ReNbTa₂ [Fm3̄m, cubic] by rMS-RPBEl -> volume of the conventional unit cell (16 atoms) 267.5 Å³
Mg₆TeSeO₁₂ [R3̄, rhombohedral] by MACE-MPA-0+D3(BJ) (machine-learned potential) -> unit-cell volume (hexagonal axes, Z = 3) 645.2 Å³
Ti2GaSeS2 [C2] by DFT-PBE -> volume of the conventional unit cell 209.5 Å³, number of formula units Z 2
Zr₃HfS₈ [Cm, monoclinic] by PET-OMAD-S+D3(BJ) (machine-learned potential) -> cell volume V 496.9 Å³, number of formula units Z 2
Zr2TiMoGa2 [Immm] by DFT-r2SCAN -> volume of the conventional unit cell 216.1 Å³, number of atoms in the cell 12, volume per atom 18.01 Å³
BrCl₃O [P2₁/m, monoclinic] by rev-vdW-DF2 -> cell volume V (10 atoms) 265.8 Å³, volume per atom 26.58 Å³
Bi₂MgO₆ [C2/m, monoclinic] by rMS-RPBEl -> unit cell volume 260.7 Å³, number of formula units Z 2
Tl6SI4 [P4/mnc] by vdW-DF2 -> volume of the conventional unit cell (22 atoms) 956.6 Å³
AlYMgGe₂ [P3m1, trigonal] by PET-OMat-S (machine-learned potential) -> cell volume (Z = 1) 110.4 Å³, volume per atom 22.08 Å³
BiCoRh₂ [I4/mmm, tetragonal] by SevenNet-l3i5 (machine-learned potential) -> unit-cell volume (8 atoms) 129.0 Å³
alpha-Fe2O3 [R-3c] by DFT-PBE -> unit cell volume (hexagonal axes) 301.2 Å³, number of atoms in the cell 30
CsKTeS2 [Cmc21] by r2SCAN+rVV10 -> cell volume 647.4 Å³, number of formula units Z 4, volume per atom 32.37 Å³
ZnRu₂W [Fm3̄m, cubic] by vdW-DF3-opt1 -> cell volume (Z = 4) 223.4 Å³
Tl₃TeO₃F₃ [R3m, rhombohedral] by DFT-r2SCAN -> unit cell volume (hexagonal axes) 581.1 Å³, number of formula units Z 3
4Hb-tantalum disulfide [P6₃/mmc, hexagonal] by r2SCAN+D3(BJ)-ATM -> cell volume V (12 atoms) 232.4 Å³, volume per atom 19.37 Å³
Cu₄CaP₂ [R3̄m, rhombohedral] by DFT-PBE -> cell volume (hexagonal axes) 316.3 Å³, number of atoms in the cell 21